Within r2SCAN+rVV10, Be3Ca4F12O4Se (#115) is found to have a magnetic moment of 0.00 μB/formula unit.

Within r2SCAN, Co2PdSe4 (#227) is found to have a magnetic moment of 0.00 μB/formula unit.

Fe4Rh3Ru (#123) was studied in r2SCAN, where its magnetic moment equals 18.15 μB/formula unit.

gittinsite (CaO7Si2Zr) was studied in r2SCAN+rVV10, where its magnetic moment equals 0.00 μB/formula unit.